Calculated properties

zinc-blende ZnS (F-43m), Cl on S's site next to interstitial H
functional: r2SCAN
remark: Cl_S–H_i(+2) is lower with its parts further apart
binding energy (positive if they attract) (Cl_S(+1) + H_i(+1) → Cl_S–H_i(+2)): -0.46 eV

SrCaFeSnO6 (F-43m, No. 216)
functional: r2SCAN+U
colour CIELAB (L*): 32
colour CIELAB (a*): 6
colour CIELAB (b*): -17
colour CIELAB (C*): 18

Zn2FeWO6 (P1, No. 1)
functional: r2SCAN+U shifted to the HSE06 gap
calculated onset above band gap: 0.14 eV
onset of direct absorption at 10 per μm: 3.47 eV
direct absorption at 589 nm: 0.43 per μm
efficiency of an ideal solar cell 0.5 μm thick by direct absorption: 17.1 %

Zr3Ru2Zn (P4/mmm)
functional: r2SCAN
bulk modulus: 159 GPa

Gd3In (Pm-3m, No. 221)
functional: r2SCAN
volume: 29 Å³/atom

P2Te2S (R-3m, No. 166)
functional: HSE06+D3
electronic permittivity: 43.54
lowest optical vibration at Γ: -28 cm⁻¹
highest vibration at Γ, with the longitudinal shift: 360 cm⁻¹

Cs2PaI5Cl (I4mm, No. 107)
functional: r2SCAN+rVV10
electron mass (in the ab plane): 36 m_e
electron mass (along c): 22 m_e

Fe2IrGa (P4/mmm, No. 123)
functional: r2SCAN
states at Fermi level with spin-orbit coupling: 0.46 per eV per atom

CrP2O7 (P21/c)
functional: HSE06
calculated least direct gap: 1.93 eV

Cs2GdYO4 (P-3m1, No. 164)
functional: r2SCAN
mean Bader basin volume (Cs): 28.7 Å³
mean Bader basin volume (Gd): 15.1 Å³
mean Bader basin volume (Y): 13.2 Å³
mean Bader basin volume (O): 16.1 Å³

Sc3TaAl8 (R3m, No. 160)
functional: r2SCAN
bulk modulus: 110 GPa

Mg2RhIrO8 (Cmmm, No. 65), 300 K
functional: r2SCAN
lattice thermal conductivity (a): 17 W/(m K)
lattice thermal conductivity (b): 12 W/(m K)
lattice thermal conductivity (c): 45 W/(m K)

InPS (P21/m)
functional: PET-OMAD-S (machine-learned potential)
remark: without LO-TO splitting
highest zone-center phonon frequency: 364 cm-1

monoclinic ZrO2 (P21/c), C on O's site next to Ge on Zr's site
functional: r2SCAN
lowest energy found relative to the nearest pair (charge -2, 4.63 Å apart): 1.19 eV
lowest energy found relative to the nearest pair (charge -2, 4.94 Å apart): 1.32 eV

SeS2 (C2, No. 5)
functional: r2SCAN and r2SCAN+rVV10
highest polar longitudinal frequency: 438 cm-1

Sr3W2O9 (C2/c, No. 15)
functional: r2SCAN
shear modulus: 62.9 GPa
Young's modulus: 158 GPa
Poisson ratio: 0.25
density: 7.10 g/cm³
hydrostatic bulk modulus: 106 GPa
universal anisotropy index: 0.21

Fe2Pt9Ga (P4/mmm, No. 123)
functional: r2SCAN
mean Bader charge (Fe): 1.06 e
mean Bader charge (Pt): -0.35 e
mean Bader charge (Ga): 0.98 e

Zn5Sn3VN9 (P2_1, No. 4)
functional: r2SCAN
bulk modulus: 156 GPa

Zn8TeSe7 (F-43m, No. 216), n-type carriers
functional: HSE06 + SOC
highest power factor over relaxation time (300 K): 1.5 ×10¹⁰ W/(m K² s)
highest power factor over relaxation time (600 K): 4.1 ×10¹⁰ W/(m K² s)
highest power factor over relaxation time (900 K): 7.3 ×10¹⁰ W/(m K² s)

tetragonal Fe2B (I4/mcm, No. 140), under 16 GPa pressure
functional: HSE06
net magnetic moment: 1.7 μB/atom
measured: Fe2B (CuAl2 type, I4/mcm) at ambient pressure: saturation moment per atom 1.27 μB

Mg3FeAl9Si5 (P-62m, No. 189)
functional: r2SCAN
highest mode slope: 6.5 cm-1/GPa
highest mode Gruneisen parameter: 1.48
least Gruneisen parameter of modes from 50 cm-1: 0.9
bulk modulus: 90 GPa

Cd2InAsS2 (150) surface (Cmc2_1, No. 36)
functional: r2SCAN+rVV10
surface energy: 0.6 J/m2

MoMnP (Pnma, No. 62)
functional: r2SCAN
remark: metallic, and in good metals electrons carry most of the heat
bulk over shear modulus: 1.87
longitudinal sound speed: 6.58 km/s
transverse sound speed: 3.68 km/s
mean sound speed: 4.10 km/s
Debye temperature: 523 K
minimum lattice thermal conductivity: 1.4 W/(m K)

trigonal hafnium disulfide (0001) covered by monoclinic Pt3Si (11-1)
functional: r2SCAN+rVV10
shortest distance across: 2.37 Å
interface dipole: 0.18 eV

BaAl2Si2 (P-3m1, No. 164)
functional: r2SCAN
states at the Fermi level: 0.11 per eV per atom

RbTlCl2 (P4/mmm, No. 123)
functional: r2SCAN+rVV10
field gradient Vzz (Cl): -2.33 ×10²¹ V/m²
field gradient's asymmetry (Cl): 0.95
quadrupole coupling size (Cl): 4.60 MHz
highest NQR line (Cl): 2.62 MHz

Na3Ga(HPO4)(PO4)(OH) (C2/m, No. 12)
functional: r2SCAN
formation energy: -2.2 eV/atom

Rb2LiIrBr6 (P-3m1, No. 164)
functional: r2SCAN
lattice constant a: 7.396 Å
lattice constant c: 6.443 Å
density: 4.622 g/cm³
mean distance to the nearest neighbour: 2.748 Å
shortest distance from Br to its first shell of neighbours: 2.511 Å
longest distance from Br to its first shell of neighbours: 2.694 Å

tetragonal strontium molybdate (001) covered by cubic silver chloride (100)
functional: r2SCAN+rVV10
work of separation: 0.668 J/m²
shortest distance across: 2.40 Å
interface dipole: 0.0824 eV

BaAgGaF6 (P312, No. 149)
functional: r2SCAN
powder d: 0.08 pm/V
largest d with pump and harmonic polarised alike: 0.11 pm/V
Miller ratio: 0.041 pm/V

Sc4Ni2InSi4 (C2/m, No. 12)
functional: r2SCAN with the coupling to phonons
Sommerfeld coefficient γ in r2SCAN, with any correction for spin-orbit coupling: 10.70 mJ/(mol K²)

BaSr3Zr4O12 (Pm, No. 6)
functional: r2SCAN
remark: signs depend on the cell's orientation
piezoelectric strain coefficient (d31): -1.9 pC/N
piezoelectric strain coefficient (d32): 0.0 pC/N
piezoelectric strain coefficient (d33): 1.9 pC/N
piezoelectric strain coefficient (d35): -0.4 pC/N